Calculated properties

r²SCAN gives Sc2InC [P63/mmc] a stiffness matrix element C11 of 191 GPa, a stiffness matrix element C12 of 57.0 GPa, a stiffness matrix element C13 of 29.7 GPa, a stiffness matrix element C33 of 197 GPa and a stiffness matrix element C44 of 47.0 GPa.
r2SCAN+U predicts that O10UV3 [P-1, No. 2] has a stiffness matrix element C24 of 0.3 GPa, a stiffness matrix element C25 of 1.0 GPa, a stiffness matrix element C26 of -10.2 GPa, a stiffness matrix element C34 of -1.3 GPa, a stiffness matrix element C35 of -1.6 GPa and a stiffness matrix element C36 of 16.8 GPa.
r²SCAN predicts that C2Hf3S2Zr [P3m1, No. 156] has a stiffness matrix element C11 of 331 GPa, a stiffness matrix element C12 of 90.6 GPa, a stiffness matrix element C13 of 109 GPa, a stiffness matrix element C33 of 347 GPa, a stiffness matrix element C44 of 148 GPa and a stiffness matrix element C14 of -1.1 GPa.
r²SCAN gives CaRhSn2 [Cmcm, No. 63] a stiffness matrix element C11 of 141 GPa, a stiffness matrix element C12 of 44.1 GPa, a stiffness matrix element C13 of 82.7 GPa, a stiffness matrix element C22 of 111 GPa, a stiffness matrix element C23 of 41.7 GPa and a stiffness matrix element C33 of 107 GPa.
r2SCAN+rVV10 predicts that CdC2O2N2H6I2 [P-1, No. 2] has a stiffness matrix element C44 of 11.4 GPa, a stiffness matrix element C55 of 4.5 GPa, a stiffness matrix element C66 of 8.7 GPa, a stiffness matrix element C14 of 2.3 GPa, a stiffness matrix element C15 of -1.4 GPa and a stiffness matrix element C16 of -3.1 GPa.
r²SCAN gives Ba2Ca3Pt2 [C2/m] a stiffness matrix element C46 of -2.9 GPa.
r²SCAN gives LaYIrZn [F-43m] a stiffness matrix element C11 of 133 GPa, a stiffness matrix element C12 of 66.5 GPa and a stiffness matrix element C44 of 25.0 GPa.
r²SCAN gives GeRh4TiZn2 [P4/mmm, No. 123] a stiffness matrix element C11 of 324 GPa, a stiffness matrix element C12 of 135 GPa, a stiffness matrix element C13 of 186 GPa, a stiffness matrix element C33 of 262 GPa, a stiffness matrix element C44 of 94.9 GPa and a stiffness matrix element C66 of 83.5 GPa.
r²SCAN predicts that IrO6Rh2 [P42/mnm, No. 136] has a stiffness matrix element C11 of 317 GPa, a stiffness matrix element C12 of 256 GPa, a stiffness matrix element C13 of 195 GPa, a stiffness matrix element C33 of 589 GPa, a stiffness matrix element C44 of 119 GPa and a stiffness matrix element C66 of 214 GPa.
r2SCAN+rVV10 gives P2PtS6 [R3, No. 146] a stiffness matrix element C11 of 119 GPa, a stiffness matrix element C12 of 30.6 GPa, a stiffness matrix element C13 of 5.7 GPa, a stiffness matrix element C33 of 32.1 GPa, a stiffness matrix element C44 of 6.1 GPa and a stiffness matrix element C14 of -0.3 GPa.
r2SCAN+rVV10 predicts that PdPtS4 [C2/m, No. 12] has a stiffness matrix element C44 of 52.1 GPa, a stiffness matrix element C55 of 12.7 GPa, a stiffness matrix element C66 of 8.8 GPa, a stiffness matrix element C15 of -0.1 GPa, a stiffness matrix element C25 of -4.4 GPa and a stiffness matrix element C35 of -22.9 GPa.
r²SCAN predicts that Cu2PtSc8 [C2/m, No. 12] has a stiffness matrix element C44 of 52.4 GPa, a stiffness matrix element C55 of 19.1 GPa, a stiffness matrix element C66 of 52.9 GPa, a stiffness matrix element C15 of -6.3 GPa, a stiffness matrix element C25 of -1.3 GPa and a stiffness matrix element C35 of -5.7 GPa.
r2SCAN+U predicts that Ba3Fe3O14Si2Ta [P321, No. 150] has a stiffness matrix element C11 of 131 GPa, a stiffness matrix element C12 of 63.4 GPa, a stiffness matrix element C13 of 72.5 GPa, a stiffness matrix element C33 of 165 GPa, a stiffness matrix element C44 of 49.6 GPa and a stiffness matrix element C14 of 7.0 GPa.
r²SCAN predicts that Ca2CuN2Pd [Pmmm, No. 47] has a stiffness matrix element C11 of 236 GPa, a stiffness matrix element C12 of 67.1 GPa, a stiffness matrix element C13 of 44.3 GPa, a stiffness matrix element C22 of 319 GPa, a stiffness matrix element C23 of 50.4 GPa and a stiffness matrix element C33 of 128 GPa.
r2SCAN+rVV10 predicts that Bi4SeY5 [I4/m, No. 87] has a stiffness matrix element C11 of 141 GPa, a stiffness matrix element C12 of 34.1 GPa, a stiffness matrix element C13 of 18.0 GPa, a stiffness matrix element C33 of 156 GPa, a stiffness matrix element C44 of 26.7 GPa and a stiffness matrix element C66 of 41.8 GPa.
r2SCAN+rVV10 predicts that C8H8N2O2S4Zn [P-1, No. 2] has a stiffness matrix element C44 of 6.4 GPa, a stiffness matrix element C55 of 7.6 GPa, a stiffness matrix element C66 of 2.6 GPa, a stiffness matrix element C14 of 1.6 GPa, a stiffness matrix element C15 of 0.4 GPa and a stiffness matrix element C16 of 0.0 GPa.
r²SCAN gives NaSi3BO8 [P-1] a stiffness matrix element C11 of 229 GPa, a stiffness matrix element C12 of 13.5 GPa, a stiffness matrix element C13 of 50.7 GPa, a stiffness matrix element C22 of 174 GPa, a stiffness matrix element C23 of 45.8 GPa and a stiffness matrix element C33 of 119 GPa.
r2SCAN+rVV10 predicts that C5H5Cl2CuNO [P21/c] has a stiffness matrix element C44 of 6.5 GPa, a stiffness matrix element C55 of 10.4 GPa, a stiffness matrix element C66 of 11.9 GPa, a stiffness matrix element C15 of -5.5 GPa, a stiffness matrix element C25 of -5.4 GPa and a stiffness matrix element C35 of 0.0 GPa.
r²SCAN gives FeCoB2 [P21/m] a stiffness matrix element C46 of 1.6 GPa.
r²SCAN predicts that TaFeRh6 [P4/mmm] has a stiffness matrix element C11 of 479 GPa, a stiffness matrix element C12 of 114 GPa, a stiffness matrix element C13 of 201 GPa, a stiffness matrix element C33 of 396 GPa, a stiffness matrix element C44 of 186 GPa and a stiffness matrix element C66 of 95.2 GPa.
r²SCAN gives BaCaGa4O8 [Imm2] a stiffness matrix element C44 of 43.3 GPa, a stiffness matrix element C55 of 41.3 GPa and a stiffness matrix element C66 of 37.2 GPa.
r2SCAN+U predicts that CrF4Na [P21/c, No. 14] has a stiffness matrix element C11 of 67.4 GPa, a stiffness matrix element C12 of 38.1 GPa, a stiffness matrix element C13 of 25.1 GPa, a stiffness matrix element C22 of 99.6 GPa, a stiffness matrix element C23 of 21.8 GPa and a stiffness matrix element C33 of 137 GPa.
r2SCAN+rVV10 gives MoSe10Ta3V [R3m, No. 160] a stiffness matrix element C11 of 163 GPa, a stiffness matrix element C12 of 48.3 GPa, a stiffness matrix element C13 of 11.6 GPa, a stiffness matrix element C33 of 44.4 GPa, a stiffness matrix element C44 of 12.4 GPa and a stiffness matrix element C14 of -3.2 GPa.
r²SCAN gives Al2Ca3Ga3 [Cmcm, No. 63] a stiffness matrix element C11 of 100 GPa, a stiffness matrix element C12 of 40.8 GPa, a stiffness matrix element C13 of 21.3 GPa, a stiffness matrix element C22 of 88.0 GPa, a stiffness matrix element C23 of 29.9 GPa and a stiffness matrix element C33 of 101 GPa.